Computed values

| Formula | Symmetry | System | expt. | Theory | Remark | Result |
|---|---|---|---|---|---|---|
| BaCo₂P₂ | I4/mmm | - | - | DFT-r2SCAN | - | shear modulus G 54.2 GPa; Young's modulus E 135 GPa; Poisson's ratio 0.25; ρ_calc 5.90 g/cm3; K 89.3 GPa; elastic anisotropy index Aᵁ 0.38 |
| Li₅ReO₆ | C2/m | at 300 K | - | DFT-r2SCAN | - | lattice thermal conductivity along the a axis within a single 100 nm grain 3.1 W m-1 K-1; intragranular κ_lat along the b axis (grain size 100 nm) 2.9 W m-1 K-1; intragrain lattice thermal conductivity along c for a grain size of 100 nm 2.6 W m-1 K-1 |
| Na₂Mg₂RuH₈ | Pbam | - | - | DFT-r2SCAN | without LO-TO splitting | highest optical phonon frequency at Γ 1929 cm^-1 |
| CaGaGe | Imm2 | - | - | DFT-r2SCAN | - | mean Bader basin volume V_Bader of Ca 14.8 Å³; mean Bader basin volume V_Bader of Ga 22.2 Å³; mean Bader basin volume V_Bader of Ge 29.5 Å³ |
| RhSbO4 | I41md | - | - | r2SCAN+DMFT at 600 K with no U on the anions, paramagnetic, at long wavelengths | - | zero-frequency electronic refractive index n(0) within DMFT 2.52 |
| Mn₁₇Fe₁₂ | I4̄3m | - | - | DFT-r2SCAN | - | mean Bader basin volume V_Bader of Mn 12.8 Å³; mean Bader basin volume V_Bader of Fe 13.5 Å³ |
| KCdMnCl₆ | C2/c | - | - | r2SCAN+U+rVV10 | - | me* 13.00 m_e |
| Cs2MoS4 | Pnma | (100) surface, ending in CsS over CsS2 | - | r2SCAN+rVV10 | - | surface energy γ 0.26 J/m² |
| ordered Ba₁.₅Sr₀.₅Sn | Ibam | - | - | r2SCAN + SOC | The undoped crystal's own electrons and holes change the coefficient by 10 μV/K or more up to 10¹⁸ per cm³ at 300 K, up to 10¹⁹ at 600 K and up to 10²⁰ at 900 K, and the second set's often at heavier doping and lower temperature too. Those values hang on the gap, and on giving electrons and holes the same relaxation time. r2SCAN usually makes a gap too narrow | intrinsic Seebeck coefficient along the a axis at room temperature -97 μV/K; intrinsic Seebeck coefficient along the a axis at 600 K 31 μV/K; intrinsic Seebeck coefficient along the a axis at 900 K 94 μV/K; undoped thermopower at 600 K with ∇T along b -273 μV/K; undoped thermopower at 900 K with ∇T along b -229 μV/K |
| HfVO₄ | C2/m | - | - | r2SCAN+U | - | me* 7.70 m_e |
| Na₈Li₂H(CH₃)(CN₂)₄ | P1̄ | - | - | r2SCAN+rVV10 | - | mean atomic volume 11.7 Å^3/atom |
| Sr₃MoN₄ | C2/c | - | - | DFT-r2SCAN | - | me* 1.20 m_e |
| HfSnO₃ | R3̄ | - | - | r2SCAN+rVV10 | - | average Hf Bader charge 2.68 e; average Sn Bader charge 1.41 e; average O Bader charge -1.36 e |
| Ni3Cu3Zn2 | Pmmm | - | - | DFT-r2SCAN | - | worst-axis resistivity scaling figure of merit ρ0 × λ 12.8 ×10⁻¹⁶ Ω m² |
| NbFeNiGa | I4̄m2 | - | - | DFT-r2SCAN | - | ΔHf -0.24 eV per atom |
| rhombohedral double perovskite Ba₂BiTaO₆ | - | - | - | DFT-r2SCAN | - | Fröhlich coupling constant α for electrons 2.06; electron polaron binding energy Ep 143 meV; electron-polaron mass m_pol 0.84 m_e; effective LO phonon energy ħω_LO 67 meV |
| barium metaniobate | P3̄1m | - | - | DFT-r2SCAN | - | magnetization M 0.00 μB per atom |
| Hf36Si17C18Sb | P-6m2 | - | - | DFT-r2SCAN | - | magnetization M 0.00 μB per atom |
| MnInGaO₄ | Imma | - | - | r2SCAN+U | may be too low, without LO-TO splitting | frequency of the highest phonon mode 676 cm^-1 |
| LiCaGaN2 | P21/c | - | LiCaGaN2 (monoclinic): density = 4.042 g/cm³ (173 K, calculated from X-ray cell) | DFT-r2SCAN | - | E_above_hull 0.0 meV/atom; cohesive energy 4.08 eV per atom; ρ_calc 4.10 g/cm3 |
| LaIr₂ | Fd3̄m | - | - | DFT-r2SCAN | - | frequency of the highest phonon mode 188 cm^-1; average phonon frequency ⟨ω⟩ 107 cm^-1; Debye temperature from the mean phonon frequency 205 K; widest phononic band gap 0 cm^-1; phonon zero-point energy EZP 19.9 meV/atom; specific heat cv at 298 K 0.140 J/g·K |
| TiGe | Pnma | - | - | DFT-r2SCAN | - | plasma frequency along the a axis 1.9 eV; Drude plasma frequency along b 1.9 eV; Drude plasma energy ħω_p in the c direction 2.0 eV |
| BiInSe₂ | R3m | - | - | r2SCAN+rVV10 and r2SCAN | - | frequency of the strongest IR mode 77 cm^-1; integrated IR intensity (strongest peak) 1328 km/mol; total infrared intensity 1947 km/mol; ωLO,max 165 cm^-1 |
| zinc molybdate | I4₁/a | - | ZnMoO4 (wolframite, P2/c): band gap = 3.22 eV | DD-RSH-CAM | - | calculated Eg (direct) 4.297 eV |